Simulation summary

| Crystal | Symmetry | Theory | Unit cell volume [Å³] | Number of formula units Z |
|---|---|---|---|---|
| C₆N₄ | Pm3̄m | HSE06+D3 | 128.1 | 2 |